film of cubic ScF3(100) on PuBr3-type DyCl3(001) by r²SCAN+rVV10 => work of separation 0.75 J/m², shortest distance across 2.18 Å, interface dipole -0.07 eV
Cd(0001) deposited on Sr-terminated SrHfO3(101) by r²SCAN+rVV10 (remark: this method failed a lab check: a work of adhesion's change between two substrates) => work of separation 0.690 J/m², work of adhesion (at most twice the metal's surface energy) 0.689 J/m², contact angle 60.1 degrees
film of trigonal SiO2(10-10) on chalcopyrite CuBS2(101) by r²SCAN+rVV10 => work of separation 1.78 J/m², shortest distance across 1.41 Å, interface dipole 2.46 eV
film of cubic BaTe(100) on monoclinic Zn3Mo2O9(10-2) by r²SCAN+rVV10 => work of separation 0.56 J/m², shortest distance across 2.59 Å, interface dipole -1.00 eV
film of cubic GaP(110) on orthorhombic BaCO3(001), lattice match 2 by r²SCAN+rVV10 => work of separation 0.281 J/m², shortest distance across 3.28 Å, interface dipole 0.455 eV
film of fcc Ni(110) on cubic Ti2C(110) by r²SCAN+rVV10 => work of separation 4.11 J/m², shortest distance across 2.21 Å, contact potential 0.720 eV
film of D0a TaNi3(010) on bcc Mo(110) by r²SCAN+rVV10 => work of separation 5.12 J/m², shortest distance across 2.30 Å, contact potential 0.08 eV
film of fcc Al(100) on antifluorite K2S(111), lattice match 2 by r²SCAN+rVV10 (remark: this method failed a lab check: work of separation) => work of separation 0.264 J/m²
CuZn(110) on Nb2O5(100) (B-type pentoxide structure) by r²SCAN+rVV10 (remark: this method failed a lab check: a work of adhesion's change between two substrates) => work of separation 0.65 J/m², work of adhesion (at most twice the metal's surface energy) 0.65 J/m², contact angle 127 degrees
film of fluorite-type NiSi2(111) on hexagonal BN(0001) by r²SCAN+rVV10 (remark: this method failed a lab check: work of separation) => work of separation 0.352 J/m²
Pd(001) on Nb-ended Nb2AlC(0001) (211 MAX structure) by r²SCAN+rVV10 (remark: this method failed its lab check) => work of separation 5.61 J/m², work of adhesion (at most twice the metal's surface energy) 4.20 J/m², contact angle 0 degrees
film of wolframite NiWO4(120) on orthorhombic CrSBr(001) by r²SCAN+rVV10 => work of separation 0.29 J/m², shortest distance across 3.12 Å, interface dipole 0.53 eV
film of cubic CoSi(111) on rhombohedral La2GeI2(0001) by r²SCAN+rVV10 (remark: this method failed a lab check: work of separation) => work of separation 0.57 J/m²
film of fcc Pt(111) on monoclinic Al2Ge2O7(11-1) by r²SCAN+rVV10 (remark: this method failed a lab check: work of separation) => work of separation 0.879 J/m²
Ag(111) deposited on NaCl(110) by r²SCAN+rVV10 (remark: this method failed a lab check: a work of adhesion's change between two substrates) => work of separation 0.46 J/m², work of adhesion (at most twice the metal's surface energy) 0.46 J/m², contact angle 129 degrees
P42/mnm IrO2(100) on Ia-3 Gd2O3(110) by r²SCAN+rVV10 (remark: this method failed a lab check: work of separation) => work of separation 1.82 J/m²
film of tetragonal NiSi3P4(102) on trigonal BaSb2O6(10-11) by r²SCAN+rVV10 => work of separation 1.35 J/m², shortest distance across 1.58 Å, interface dipole 0.19 eV
film of trigonal NiTe2(0001) on trigonal Mg4Ta2O9(0001) by r²SCAN+rVV10 (remark: this method failed a lab check: work of separation) => work of separation 0.42 J/m²
film of tetragonal Ta3B2(111) on hexagonal PdTe(10-10) by r²SCAN+rVV10 => work of separation 2.91 J/m², shortest distance across 2.26 Å, contact potential -0.63 eV
film of cubic InP(110) on rhombohedral IrF3(10-14) by r²SCAN+rVV10 => work of separation 2.09 J/m², shortest distance across 2.20 Å, interface dipole -1.95 eV
film of cubic NbC(100) on cubic LaZn(110) by r²SCAN+rVV10 => work of separation 2.22 J/m², shortest distance across 2.08 Å, contact potential 0.61 eV
film of cubic Pd13Te3(100) on TiO2(100) [P42/mnm] by r²SCAN+rVV10 (remark: this method failed a lab check: work of separation) => work of separation 0.90 J/m²
film of fcc Cu(100) on monoclinic Lu2WO6(001) by r²SCAN+rVV10 (remark: this method failed a lab check: work of separation) => work of separation 1.45 J/m²
Cmce Ga(111) on Fm-3m LiH(100) by r²SCAN+rVV10 (remark: this method failed a lab check: work of separation) => work of separation 0.608 J/m²